Simulation summary

Q: What does DFT-PBEsol give for 4H-BaRuO3 (space group No. 194)?
A: The conventional cell volume (20 atoms) is 265.0 Å³.

Q: What does SevenNet-0 (machine-learned potential) give for Ba2InPO6 (space group No. 225)?
A: The cell volume (Z = 4) is 517.6 Å³.

Q: What does DFT-PBE give for Ti4Nb4C5 (space group No. 8)?
A: The unit cell volume is 334.1 Å³ and the number of formula units Z is 2.

Task: estimate the DFT (r2SCAN) result for CsBaTeF (space group No. 129).
Answer: unit-cell volume (Z = 2) 276.1 Å³